With r²SCAN, we obtain for Sr<sub>2</sub>ZrPt<sub>7</sub>Ge<sub>3</sub> (I-4m2, #119) an E_above_hull of 3 meV/atom, a cohesive energy of the solid of 5.61 eV per atom, an electronic DOS g(E<sub>F</sub>) of 0.37 per eV per atom, a Sommerfeld constant without mass enhancement of 11.3 mJ/(mol K²), a mass per unit volume of 12.37 g cm⁻³ and a formation enthalpy with spin-orbit coupling of -0.911 eV per atom.

With PBEsol+DMFT, we obtain for Mg<sub>3</sub>NbAu<sub>4</sub> (P4/mmm, #123) (under biaxial strain of +1% in the (001) plane) a Sommerfeld parameter γ of 9.104 mJ/(mol K²).

Calculations on W<sub>2</sub>NiAl<sub>3</sub> (R-3m, #166) (-4.5% uniaxial strain parallel to [0001]) with PBEsol+DMFT yield a Sommerfeld parameter γ of 5.790 mJ/(mol K²).

Calculations on SnVO<sub>2</sub> (P2<sub>1</sub>/c, #14) with PET-OMat, harmonic, at constant volume, on a structure that the potential relaxed and DFT didn't yield a harmonic phonon heat capacity at 298 K calculated with a machine-learned potential of 82.4 J/(mol K).

With r2SCAN+rVV10, we obtain for CdSnSbP (Cc) a molar heat capacity at constant volume at 50 K of 39.2 J/(mol K), a molar heat capacity at constant volume at 100 K of 66.4 J/(mol K), a molar heat capacity at constant volume at 200 K of 87.6 J/(mol K), a molar heat capacity at constant volume at 298 K of 93.6 J/(mol K), a molar heat capacity at constant volume at 600 K of 98.0 J/(mol K) and a molar heat capacity at constant volume at 1000 K of 99.2 J/(mol K).

With r2SCAN, quasi-harmonic to first order, at constant pressure, with the electrons' part, if any, we obtain for ZrSnO<sub>4</sub> (Pmmm, #47) a C<sub>P</sub> (r²SCAN, T = 300 K) of 114.0 J/(mol K).

With PBEsol+DMFT, we obtain for NbZnPt<sub>2</sub> (P4/mmm, #123) a Sommerfeld parameter γ of 8.652 mJ/(mol K²).

With PET-OMat, harmonic, on a structure that the potential relaxed and DFT didn't, we obtain for HoTi<sub>3</sub>Sn (Pmma, #51) an ω<sub>upper</sub>/ω<sub>lower</sub> of the lowest phonon gap (MLIP, 1 if none) of 1, a vibrational zero-point energy calculated with a machine learning force field of 28.3 meV/atom and a vibrational entropy at 298 K from a machine-learning potential of 177.5 J/(mol K).

Calculations on Ta<sub>2</sub>Ru<sub>3</sub> (I4/mmm, #139) with r²SCAN yield an E_above_hull of 103 meV/atom, a cohesive energy of the solid of 7.26 eV per atom, an electronic DOS g(E<sub>F</sub>) of 0.51 per eV per atom, a Sommerfeld constant without mass enhancement of 6.05 mJ/(mol K²), a mass per unit volume of 14.15 g cm⁻³ and a formation enthalpy with spin-orbit coupling of -0.312 eV per atom.

Calculations on amorphous Sn78In17Si5 oxide with r2SCAN+rVV10 (remark: a learned potential made the glass) yield a phonon contribution to the entropy at 300 K of 2.37 k_B per atom and a zero-point vibrational energy of 69.5 meV/atom.

Calculations on MoSe<sub>2</sub> (P2<sub>1</sub>/m, #11) (under biaxial strain of -3.6% in the (001) plane) with PBEsol+DMFT yield a Sommerfeld parameter γ of 2.559 mJ/(mol K²).

When InP (F-43m) is measured, the linear thermal expansion coefficient is 4.5 10⁻⁶/K (300 K), the Grüneisen parameter is 0.6 (high-temperature value, thermal expansion), the heat capacity is 47 J/(mol K) (zincblende) and the standard entropy is 59.8 J/(mol K) (298 K). With PET-OMAD-S (machine-learned potential), we obtain for zinc-blende InP (F-43m, #216) a coefficient of linear expansion at 300 K averaged over the three principal axes of 3.995 ppm/°C, a Grüneisen γ(300 K) of 0.518, an isobaric heat capacity at 300 K of 45.26 J/(mol K) and a S at 298.15 K of 64.14 J/(mol K).

With r²SCAN, we obtain for intermetallic NdNi2Al3 (P6/mmm) a molar heat capacity at constant volume at 50 K of 33.0 J/(mol K), a molar heat capacity at constant volume at 100 K of 81.0 J/(mol K), a molar heat capacity at constant volume at 200 K of 123.0 J/(mol K), a molar heat capacity at constant volume at 298 K of 136.2 J/(mol K), a molar heat capacity at constant volume at 600 K of 146.4 J/(mol K) and a molar heat capacity at constant volume at 1000 K of 148.2 J/(mol K).

Calculations on Sr<sub>2</sub>PtAu<sub>2</sub> (C2/m, #12) with r²SCAN yield an E_above_hull of 44 meV/atom, a cohesive energy of the solid of 4.03 eV per atom, an electronic DOS g(E<sub>F</sub>) of 0.31 per eV per atom, a Sommerfeld constant without mass enhancement of 3.60 mJ/(mol K²), a mass per unit volume of 9.52 g cm⁻³ and a formation enthalpy with spin-orbit coupling of -0.786 eV per atom.

Calculations on BaCaSn (P4/nmm, #129) with r²SCAN yield a S<sub>vib</sub>(50 K) of 26.7 J/(mol K), a S<sub>vib</sub>(100 K) of 62.4 J/(mol K), a S<sub>vib</sub>(200 K) of 108.6 J/(mol K), a S<sub>vib</sub>(298 K) of 137.4 J/(mol K), a S<sub>vib</sub>(600 K) of 189.0 J/(mol K) and a S<sub>vib</sub>(1000 K) of 227.1 J/(mol K).

With r²SCAN, we obtain for Ca<sub>2</sub>Mg<sub>2</sub>Zn (Cmc2<sub>1</sub>, #36) an E_above_hull of 53 meV/atom, a cohesive energy of the solid of 1.94 eV per atom, an electronic DOS g(E<sub>F</sub>) of 0.58 per eV per atom, a Sommerfeld constant without mass enhancement of 6.80 mJ/(mol K²) and a mass per unit volume of 2.40 g cm⁻³.

With r²SCAN, we obtain for amorphous Ni-Au-P alloy (22 at.% Au and 17 at.% P, balance Ni) (remark: a learned potential made the glass; the alloy has partly unmixed) an electronic DOS g(E<sub>F</sub>) of 0.62 per eV per atom and a Sommerfeld parameter γ without mass enhancement of 1.8 ×10⁻⁴ k_B/K per atom.

With r2SCAN+rVV10, harmonic, we obtain for Bi<sub>4</sub>(P<sub>2</sub>Se<sub>6</sub>)<sub>3</sub> (P2<sub>1</sub>/c, #14) a ratio of the frequencies just above and just below the lowest phonon gap in r2SCAN (1 for a gapless spectrum) of 1.16, a r2SCAN-calculated energy of zero-point motion of 32.3 meV/atom and a r2SCAN vibrational entropy at 298 K of 1075 J/(mol K).

With r²SCAN, we obtain for RbIrCdIn<sub>2</sub> (P4/mmm, #123) an E_above_hull of 0.0 meV/atom, a cohesive energy of the solid of 3.02 eV per atom, an electronic DOS g(E<sub>F</sub>) of 0.19 per eV per atom, a Sommerfeld constant without mass enhancement of 2.30 mJ/(mol K²), a mass per unit volume of 7.16 g cm⁻³ and a formation enthalpy with spin-orbit coupling of -0.278 eV per atom.

With PBEsol+DMFT, we obtain for Sr2CoAuP2 (P-6m2) a Sommerfeld parameter γ of 21.900 mJ/(mol K²).

Calculations on Y<sub>4</sub>Pt<sub>3</sub>Au (Pmm2, #25) with r²SCAN yield an E_above_hull of 7 meV/atom, a cohesive energy of the solid of 5.87 eV per atom, an electronic DOS g(E<sub>F</sub>) of 0.65 per eV per atom, a Sommerfeld constant without mass enhancement of 12.32 mJ/(mol K²), a mass per unit volume of 10.48 g cm⁻³ and a formation enthalpy with spin-orbit coupling of -1.236 eV per atom.

Calculations on CoGe2 (Fm-3m) with PBEsol+DMFT yield a Sommerfeld parameter γ of 3.516 mJ/(mol K²).

Calculations on SrCaZn<sub>3</sub> (Cmcm, #63) with r2SCAN+rVV10, harmonic, at constant volume yield a molar heat capacity at constant volume at 298 K (harmonic, r²SCAN) of 121.5 J/(mol K).

Calculations on Mg<sub>2</sub>FeTaO<sub>6</sub> (R3, #146) with r2SCAN+U yield a S<sub>vib</sub>(50 K) of 6 J/(mol K), a S<sub>vib</sub>(100 K) of 30 J/(mol K), a S<sub>vib</sub>(200 K) of 99 J/(mol K), a S<sub>vib</sub>(298 K) of 165 J/(mol K), a S<sub>vib</sub>(600 K) of 313 J/(mol K) and a S<sub>vib</sub>(1000 K) of 435 J/(mol K).

Calculations on La2Ir3Sn (R-3m) with r²SCAN yield an E_above_hull of 110 meV/atom, a cohesive energy of the solid of 6.14 eV per atom, an electronic DOS g(E<sub>F</sub>) of 0.68 per eV per atom, a Sommerfeld constant without mass enhancement of 9.54 mJ/(mol K²), a mass per unit volume of 13.16 g cm⁻³ and a formation enthalpy with spin-orbit coupling of -0.709 eV per atom.

With r²SCAN, we obtain for Na4PbGe2S6 (C2) a molar heat capacity at constant volume at 50 K of 99 J/(mol K), a molar heat capacity at constant volume at 100 K of 202 J/(mol K), a molar heat capacity at constant volume at 200 K of 277 J/(mol K), a molar heat capacity at constant volume at 298 K of 300 J/(mol K), a molar heat capacity at constant volume at 600 K of 318 J/(mol K) and a molar heat capacity at constant volume at 1000 K of 322 J/(mol K).

With r²SCAN, we obtain for In<sub>2</sub>WO<sub>6</sub> (P4<sub>2</sub>/mnm, #136) a S<sub>vib</sub>(50 K) of 12.6 J/(mol K), a S<sub>vib</sub>(100 K) of 45.9 J/(mol K), a S<sub>vib</sub>(200 K) of 118.8 J/(mol K), a S<sub>vib</sub>(298 K) of 181.8 J/(mol K), a S<sub>vib</sub>(600 K) of 315.9 J/(mol K) and a S<sub>vib</sub>(1000 K) of 425.7 J/(mol K).

With PBEsol+DMFT, we obtain for Ni<sub>3</sub>S (Cmcm, #63) (under biaxial strain of +4.5% in the (001) plane) a Sommerfeld parameter γ of 16.704 mJ/(mol K²).

With r2SCAN+U, we obtain for W(PO<sub>4</sub>)F (C2/c, #15) a molar heat capacity at constant volume at 50 K of 21.0 J/(mol K), a molar heat capacity at constant volume at 100 K of 50.4 J/(mol K), a molar heat capacity at constant volume at 200 K of 92.4 J/(mol K), a molar heat capacity at constant volume at 298 K of 117.6 J/(mol K), a molar heat capacity at constant volume at 600 K of 152.6 J/(mol K) and a molar heat capacity at constant volume at 1000 K of 165.9 J/(mol K).

Calculations on K<sub>2</sub>PdAs<sub>2</sub> (Cmcm, #63) with r2SCAN+rVV10 yield a S<sub>vib</sub>(50 K) of 34.5 J/(mol K), a S<sub>vib</sub>(100 K) of 87.0 J/(mol K), a S<sub>vib</sub>(200 K) of 161.0 J/(mol K), a S<sub>vib</sub>(298 K) of 208.0 J/(mol K), a S<sub>vib</sub>(600 K) of 293.5 J/(mol K) and a S<sub>vib</sub>(1000 K) of 357.0 J/(mol K).

With PET-MAD, harmonic, on a structure that the potential relaxed and DFT didn't, we obtain for YCu3O6 (P63mc) an ω<sub>upper</sub>/ω<sub>lower</sub> of the lowest phonon gap (MLIP, 1 if none) of 1.02, a vibrational zero-point energy calculated with a machine learning force field of 68.7 meV/atom and a vibrational entropy at 298 K from a machine-learning potential of 186 J/(mol K).

With r²SCAN, we obtain for SrCaNi4Ge2 (P-6m2) an E_above_hull of 4 meV/atom, a cohesive energy of the solid of 4.21 eV per atom, an electronic DOS g(E<sub>F</sub>) of 0.55 per eV per atom, a Sommerfeld constant without mass enhancement of 10.48 mJ/(mol K²) and a mass per unit volume of 5.78 g cm⁻³.